First-principles data

r²SCAN+rVV10 predicts that TaCoS$_4$ (No. 31) has an electron affinity of the monolayer of 5.63 eV, a monolayer thickness between outermost atomic centers of 3.10 Å, a lattice strain on going from bulk to free-standing monolayer of 0.0 %, a bulk layer spacing d of 5.83 Å and a closest interlayer contact distance of 3.49 Å.